{"formula": "monoclinic Sr2Ag3In", "sg": "Cm, no. 8", "xc": "r²SCAN", "mean Sr-site bond distance (CN = 16) [angstrom]": 3.623}
{"formula": "orthorhombic BaMg5Pt2", "sg": "Immm, no. 71", "xc": "r²SCAN", "elastic tensor component C11 [GPa]": 71.4, "elastic tensor component C12 [GPa]": 35.5, "elastic tensor component C13 [GPa]": 30.0, "elastic tensor component C22 [GPa]": 97.2, "elastic tensor component C23 [GPa]": 32.1, "elastic tensor component C33 [GPa]": 65.4}
{"formula": "triclinic Ca2P2O7·2H2O", "sg": "P-1, no. 2", "xc": "r²SCAN", "electron band mass [m_e]": 0.55}
{"formula": "cubic K6RaBr8", "sg": "Fm-3m, no. 225", "xc": "r²SCAN+rVV10", "energy separation ΔE to the next valence band [eV]": 0.00}